First-principles data

We ran DFT-PBE on lithium gallium selenide (Ama2) and found that its volume of the conventional unit cell is 772.1 Å³ and its number of formula units Z is 8.
We ran PET-OMat-S (machine-learned potential) on Zn2Pb3S2Te3 (Imm2) and found that its volume of the conventional unit cell is 699.1 Å³, its number of formula units Z is 2 and its volume per atom is 34.96 Å³.